At the r²SCAN+rVV10 level, Cd3Cu2Br8 (C2/m, No. 12) shows a layer strain when freed of -0.4 %, a layer spacing in the crystal of 6.32 Å and a shortest contact between layers of 3.43 Å.